| Formula | Space group | Case | Theory | Remark | Result |
|---|---|---|---|---|---|
| K3SrIn3I8 | R-3m | - | r²SCAN+rVV10 | - | atomic volume 44.8 Å³/atom |
| La$_{10}$Ti$_{9.7}$Ta$_9$W$_{3.6}$O$_{67.7}$ glass | - | - | r²SCAN with HSE06's shift | a learned potential made the glass | calculated Tauc band gap 4.464 eV; refractive index (633 nm) 2.155 |
| ordered Mg$_{0.5}$Cd$_{0.5}$Y$_3$Si$_2$ | P4/mmm | - | MS-PBEl | doubtful: it includes the strain energy of another functional's geometry | formation enthalpy -0.37 eV per atom |
| rock-salt HoAs | - | hole carriers | HSE06 | - | (S²σ/τ)_max at T = 300 K 1.8 ×10¹⁰ W/(m K² s); (S²σ/τ)_max at T = 600 K 5.6 ×10¹⁰ W/(m K² s); (S²σ/τ)_max at T = 900 K 10 ×10¹⁰ W/(m K² s) |
| andalusite-type Al$_2$GeO$_5$ | - | hole carriers | r²SCAN with spin–orbit coupling | - | S at carrier concentration 1e+18 cm⁻³ and T = 300 K 664 uV/K; S at carrier concentration 1e+19 cm⁻³ and T = 300 K 466 uV/K; S at carrier concentration 1e+20 cm⁻³ and T = 300 K 272 uV/K; S at carrier concentration 1e+21 cm⁻³ and T = 300 K 110 uV/K |
| germanium-sulfur glass (44 at.% Ge and 56 at.% S) | - | - | r²SCAN with HSE06's shift | a learned potential made the glass | refractive index (1550 nm) 2.642 |
| AgHgSI | Pmma | - | r²SCAN+rVV10 | - | specific heat at constant volume at 298 K 0.204 J g⁻¹ K⁻¹ |
| CsHgTe | Immm | - | r²SCAN+rVV10 | - | atomic volume 39.9 Å³/atom |
| AgIn$_2$AsS$_2$ | I$\bar{4}$m2 | - | r²SCAN+rVV10 | - | minimum site-exchange energy of two unlike atoms 0.48 eV |
| BaZn$_6$Ge$_2$ | P4/mmm | - | r2SCAN | - | unscreened plasma frequency 4.91 eV; RMS Fermi velocity 8.92 ×10⁵ m/s; ρλ 19.3 ×10⁻¹⁶ Ω m²; lowest free-carrier plasma energy 4.87 eV; maximum Drude plasma frequency 4.98 eV; ρ × λ (best axis) 18.9 ×10⁻¹⁶ Ω m² |
| Np(SeO3)2 | P21/c | - | r²SCAN+U | - | energy above the hull (EAH) 0.0 meV/atom; D$_{calc}$ 6.12 g cm⁻³ |
| La$_2$Pt$_6$Si | C2/m | - | r2SCAN | - | interband contribution to ε$_2$ at 3 eV 14; interband contribution to ε$_2$ at 5 eV 9.4 |
| RbTl$_2$CdF$_5$ | Immm | - | HSE06 | - | calculated energy band gap 4.47 eV |
| Nb$_4$RuIr$_3$ | Pmmm | - | r2SCAN | - | 450 nm reflectance 62 %; 550 nm reflectance 60 %; 633 nm reflectance 54 %; 650 nm reflectance 53 % |
| Y$_{12}$Co$_6$Te | Im$\bar{3}$ | - | r2SCAN | - | V$_{zz}$(Te) 0.00 ×10²¹ V/m² |
| NaYAt$_4$ | P2/m | - | r²SCAN+rVV10 | - | V$_{zz}$(Na) 0.25 ×10²¹ V/m²; asymmetry parameter η of the Na EFG tensor 0.47; Na quadrupolar coupling magnitude 0.641 MHz; highest ν$_{NQR}$(Na) 0.332 MHz; V$_{zz}$(Y) -4.06 ×10²¹ V/m²; asymmetry parameter η of the Y EFG tensor 0.06 |
| WPd6Cu | P4/mmm | - | r2SCAN | - | unscreened plasma frequency 3.15 eV; RMS Fermi velocity 3.43 ×10⁵ m/s; ρλ 20.3 ×10⁻¹⁶ Ω m²; lowest free-carrier plasma energy 1.89 eV; maximum Drude plasma frequency 3.62 eV; ρ × λ (best axis) 16.2 ×10⁻¹⁶ Ω m² |
| TaRuAs | F-43m | (111) surface, ending in As over Ru | r2SCAN | - | E$_{vac}$ − E$_F$ 5.03 eV |
| AgP15 | P-1 | Si on P's site, site 2i at 0.37 0.55 0.63 | DD-RSH-CAM | - | acceptor ionization energy (0/-) 0.75 eV; (0/-) charge transition level below the CBM 0.92 eV |
| Lu$_2$Se$_3$ | C2/m | - | r2SCAN | - | Θ$_D$ (elastic) 238.9 K |
| TbPO$_4$(100) covered by Ho(0001) | - | - | r²SCAN+rVV10 | - | shortest nearest-neighbour distance across the interface 2.63 Å; interface dipole potential 0.509 eV |
| BiAlSe2 | R-3m | - | r²SCAN+rVV10 | - | unscreened plasma frequency 4.59 eV; RMS Fermi velocity 12.6 ×10⁵ m/s; ρλ 29.6 ×10⁻¹⁶ Ω m²; lowest free-carrier plasma energy 0.71 eV; maximum Drude plasma frequency 5.60 eV; ρ × λ (best axis) 19.9 ×10⁻¹⁶ Ω m² |
| BaPtCd$_3$ | I4mm | on the lattice of BaPtIn3 | SevenNet-l3i5 (machine-learned potential) | without LO-TO splitting | highest phonon wavenumber at q = 0 (without LO–TO splitting) 144 cm^-1 |
| CuZn(110)/trigonal boria-type B$_2$O$_3$(01$\bar{1}$1) stack | - | - | r²SCAN+rVV10 with HSE06 band edges | - | Schottky barrier to the conduction band 3.00 eV |